First-principles data

1. LiPdGeO₄ (Imma): r²SCAN shifted to the HSE06 gap computed absorption threshold measured from the band-gap energy 0.34 eV, optical absorption edge at 10 μm⁻¹ (direct transitions only) 2.50 eV, direct contribution to the absorption coefficient at 589 nm 0.00 per μm, maximum theoretical PV efficiency for a 0.5-micrometer-thick absorber (direct absorption only) 13.7 %
2. Ti2IBr2Cl (Pmn21): r²SCAN+U+rVV10 shifted to the HSE06 gap computed absorption threshold measured from the band-gap energy 0.19 eV, optical absorption edge at 10 μm⁻¹ (direct transitions only) 3.76 eV, direct contribution to the absorption coefficient at 589 nm 0.00 per μm, maximum theoretical PV efficiency for a 0.5-micrometer-thick absorber (direct absorption only) 6.3 %
3. La₂ZnRuO₆ (lanthanum zinc ruthenium oxide) (R3̄): r²SCAN shifted to the HSE06 gap computed absorption threshold measured from the band-gap energy 0.21 eV, optical absorption edge at 10 μm⁻¹ (direct transitions only) 2.09 eV, direct contribution to the absorption coefficient at 589 nm 18 per μm, maximum theoretical PV efficiency for a 0.5-micrometer-thick absorber (direct absorption only) 9.8 %
4. Bi₂CuInSe₅ (bismuth copper indium selenide) (Cmc2₁): r²SCAN+rVV10 shifted to the HSE06 gap computed absorption threshold measured from the band-gap energy 0.49 eV, optical absorption edge at 10 μm⁻¹ (direct transitions only) 1.86 eV, direct contribution to the absorption coefficient at 589 nm 25 per μm, maximum theoretical PV efficiency for a 0.5-micrometer-thick absorber (direct absorption only) 18.2 %
5. Tl₂NiCo₃F₁₂ (thallium nickel cobalt fluoride) (C2/m): r²SCAN+U shifted to the HSE06 gap computed absorption threshold measured from the band-gap energy 0.78 eV, optical absorption edge at 10 μm⁻¹ (direct transitions only) 3.39 eV, direct contribution to the absorption coefficient at 589 nm 0.00 per μm, maximum theoretical PV efficiency for a 0.5-micrometer-thick absorber (direct absorption only) 8.6 %
6. CsRbAuSb (cesium rubidium gold antimonide) (P2₁/m): r²SCAN+rVV10 shifted to the HSE06 gap computed absorption threshold measured from the band-gap energy 0.11 eV, optical absorption edge at 10 μm⁻¹ (direct transitions only) 2.30 eV, direct contribution to the absorption coefficient at 589 nm 6.3 per μm, maximum theoretical PV efficiency for a 0.5-micrometer-thick absorber (direct absorption only) 26.3 %
7. LiCuZrS3 (P21/m): r²SCAN shifted to the HSE06 gap computed absorption threshold measured from the band-gap energy 0.23 eV, optical absorption edge at 10 μm⁻¹ (direct transitions only) 2.39 eV, direct contribution to the absorption coefficient at 589 nm 7.1 per μm, maximum theoretical PV efficiency for a 0.5-micrometer-thick absorber (direct absorption only) 25.2 %
8. SrLaAgTe3 (Cmcm): r²SCAN+rVV10 shifted to the HSE06 gap computed absorption threshold measured from the band-gap energy 0.47 eV, optical absorption edge at 10 μm⁻¹ (direct transitions only) 2.86 eV, direct contribution to the absorption coefficient at 589 nm 1.4 per μm, maximum theoretical PV efficiency for a 0.5-micrometer-thick absorber (direct absorption only) 15.9 %
9. Cd2FeGeO4 (P1): r²SCAN+U shifted to the HSE06 gap computed absorption threshold measured from the band-gap energy 0.36 eV, optical absorption edge at 10 μm⁻¹ (direct transitions only) 2.21 eV, maximum theoretical PV efficiency for a 0.5-micrometer-thick absorber (direct absorption only) 17.5 %
10. Cs₄Re₆S₁₃ (cesium rhenium sulfide) (C2/c): r²SCAN+rVV10 shifted to the HSE06 gap computed absorption threshold measured from the band-gap energy 0.15 eV, optical absorption edge at 10 μm⁻¹ (direct transitions only) 2.90 eV, direct contribution to the absorption coefficient at 589 nm 0.00 per μm, maximum theoretical PV efficiency for a 0.5-micrometer-thick absorber (direct absorption only) 14.7 %
11. KRa₂BiO₅ (potassium radium bismuth oxide) (Immm): r²SCAN shifted to the HSE06 gap computed absorption threshold measured from the band-gap energy 0.40 eV, optical absorption edge at 10 μm⁻¹ (direct transitions only) 3.53 eV, direct contribution to the absorption coefficient at 589 nm 0.00 per μm, maximum theoretical PV efficiency for a 0.5-micrometer-thick absorber (direct absorption only) 4.1 %
12. Rb₃Sr₂NpTe₆ (rubidium strontium neptunium telluride) (C2/m): r²SCAN+rVV10 shifted to the HSE06 gap computed absorption threshold measured from the band-gap energy 0.28 eV, optical absorption edge at 10 μm⁻¹ (direct transitions only) 1.08 eV, direct contribution to the absorption coefficient at 589 nm 21 per μm, maximum theoretical PV efficiency for a 0.5-micrometer-thick absorber (direct absorption only) 14.7 %
13. Sr₂RhTeO₆ (C2/m): r²SCAN shifted to the HSE06 gap computed absorption threshold measured from the band-gap energy 0.50 eV, optical absorption edge at 10 μm⁻¹ (direct transitions only) 3.25 eV, direct contribution to the absorption coefficient at 589 nm 0.00 per μm, maximum theoretical PV efficiency for a 0.5-micrometer-thick absorber (direct absorption only) 7.9 %
14. PrBiCu₂O₂S₂ (P4mm): r²SCAN shifted to the HSE06 gap (remark: 4f levels left out) computed absorption threshold measured from the band-gap energy 0.04 eV, optical absorption edge at 10 μm⁻¹ (direct transitions only) 2.85 eV, direct contribution to the absorption coefficient at 589 nm 2.8 per μm, maximum theoretical PV efficiency for a 0.5-micrometer-thick absorber (direct absorption only) 28.8 %
15. Ba₂InBiO (barium indium bismuth oxide) (P2₁/m): r²SCAN shifted to the HSE06 gap+SOC computed absorption threshold measured from the band-gap energy 0.08 eV, optical absorption edge at 10 μm⁻¹ (direct transitions only) 1.38 eV, direct contribution to the absorption coefficient at 589 nm 34 per μm, maximum theoretical PV efficiency for a 0.5-micrometer-thick absorber (direct absorption only) 8.3 %
16. CsGeSbTe₃ (P2₁/m): r²SCAN+rVV10 shifted to the HSE06 gap computed absorption threshold measured from the band-gap energy 0.33 eV, optical absorption edge at 10 μm⁻¹ (direct transitions only) 1.59 eV, direct contribution to the absorption coefficient at 589 nm 30 per μm, maximum theoretical PV efficiency for a 0.5-micrometer-thick absorber (direct absorption only) 22.5 %
17. CuAuGa₂Te₄ (copper gold gallium telluride) (I4̄): r²SCAN+rVV10 shifted to the HSE06 gap computed absorption threshold measured from the band-gap energy 0.04 eV, optical absorption edge at 10 μm⁻¹ (direct transitions only) 1.90 eV, direct contribution to the absorption coefficient at 589 nm 24 per μm, maximum theoretical PV efficiency for a 0.5-micrometer-thick absorber (direct absorption only) 28.5 %
18. Ag₂AmBr₈ (silver americium bromide) (C2/m): r²SCAN+rVV10 shifted to the HSE06 gap computed absorption threshold measured from the band-gap energy 0.15 eV, optical absorption edge at 10 μm⁻¹ (direct transitions only) 1.08 eV, direct contribution to the absorption coefficient at 589 nm 8.2 per μm, maximum theoretical PV efficiency for a 0.5-micrometer-thick absorber (direct absorption only) 25.3 %
19. Tl₃DySc₂S₆ (thallium dysprosium scandium sulfide) (C2/m): r²SCAN shifted to the HSE06 gap (remark: 4f levels left out) computed absorption threshold measured from the band-gap energy 1.24 eV, optical absorption edge at 10 μm⁻¹ (direct transitions only) 3.17 eV, direct contribution to the absorption coefficient at 589 nm 0.00 per μm, maximum theoretical PV efficiency for a 0.5-micrometer-thick absorber (direct absorption only) 4.6 %
20. MgInCrS₄ (magnesium indium chromium sulfide) (Imma): r²SCAN shifted to the HSE06 gap computed absorption threshold measured from the band-gap energy 0.37 eV, optical absorption edge at 10 μm⁻¹ (direct transitions only) 3.17 eV, direct contribution to the absorption coefficient at 589 nm 0.00 per μm, maximum theoretical PV efficiency for a 0.5-micrometer-thick absorber (direct absorption only) 6.1 %
21. Ba₃NbO₆ (barium niobium oxide) (P1): r²SCAN shifted to the HSE06 gap computed absorption threshold measured from the band-gap energy 0.04 eV, optical absorption edge at 10 μm⁻¹ (direct transitions only) 3.12 eV, direct contribution to the absorption coefficient at 589 nm 0.00 per μm, maximum theoretical PV efficiency for a 0.5-micrometer-thick absorber (direct absorption only) 13.5 %
22. Ba₂YAg₅S₆ (barium yttrium silver sulfide) (C2/m): r²SCAN shifted to the HSE06 gap computed absorption threshold measured from the band-gap energy 0.26 eV, optical absorption edge at 10 μm⁻¹ (direct transitions only) 3.27 eV, direct contribution to the absorption coefficient at 589 nm 0.00 per μm, maximum theoretical PV efficiency for a 0.5-micrometer-thick absorber (direct absorption only) 10.0 %
23. PbSnCl₄ (lead tin chloride) (P2₁/c): r²SCAN shifted to the HSE06 gap+SOC computed absorption threshold measured from the band-gap energy 0.28 eV, optical absorption edge at 10 μm⁻¹ (direct transitions only) 3.50 eV, direct contribution to the absorption coefficient at 589 nm 0.00 per μm, maximum theoretical PV efficiency for a 0.5-micrometer-thick absorber (direct absorption only) 6.9 %
24. Mg4Sb2O (I4/mmm): r²SCAN shifted to the HSE06 gap computed absorption threshold measured from the band-gap energy 1.34 eV, optical absorption edge at 10 μm⁻¹ (direct transitions only) 2.49 eV, direct contribution to the absorption coefficient at 589 nm 2.6 per μm, maximum theoretical PV efficiency for a 0.5-micrometer-thick absorber (direct absorption only) 5.5 %